Calculated properties

Crystal; Space group; Functional; Result
ordered MgSb0.5As1.5; #36; PET-MAD-S 1.6+D3(BJ) (machine-learned potential); "volume of the unit cell (24 atoms) 650.0 Å³; volume per atom 27.08 Å³"
Heusler GaRu2Ti; #225; LDA; volume of the unit cell (Z = 4) 214.2 Å³
TiAuGa; R3m; r2SCAN; "volume of the unit cell (hexagonal axes, 144 atoms) 2660 Å³; volume per atom 18.47 Å³"
Sn2Au2Ba; #139; r2SCAN; "volume of the unit cell 265.0 Å³; number of atoms in the cell 10"
CsCl-type AuMg; -; PBE; "volume of the unit cell 36.05 Å³; number of atoms in the cell 2; volume per atom 18.03 Å³"
BiPdY; #129; r2SCAN+rVV10; "volume of the unit cell 142.8 Å³; number of formula units Z 2"
BiLu3O6; #148; SevenNet-0 (machine-learned potential); "volume of the unit cell (hexagonal axes) 895.5 Å³; number of formula units Z 6"
Al3Zn5Ag3; #160; r2SCAN; "volume of the unit cell (hexagonal axes) 512.2 Å³; number of formula units Z 3"
hcp Al; -; EAM (force field); "volume of the unit cell 34.03 Å³; number of atoms in the cell 2"
Zn2HgBeMg2Te6; #5; HSE06; volume of the unit cell (Z = 2) 724.8 Å³
Cd2Ni8TbTm; #160; PBE; "volume of the unit cell (hexagonal axes, 36 atoms) 515.5 Å³; volume per atom 14.32 Å³"
KAsF6; #163; HSE06; "volume of the unit cell 294.7 Å³; number of formula units Z 2; volume per atom 18.42 Å³"
Sn3Ni3Zr2Hf; #44; PBE; "volume of the unit cell 346.9 Å³; number of atoms in the cell 18; volume per atom 19.27 Å³"
Na3Mn2OsH9; R32; r2SCAN+rVV10; volume of the unit cell (hexagonal axes, 45 atoms) 502.2 Å³
AlBNAs; #187; PBE+D3(BJ); "volume of the unit cell 59.94 Å³; number of formula units Z 1"
BiScS3; Fddd; r2SCAN+rVV10; "volume of the unit cell 2010 Å³; number of atoms in the cell 80"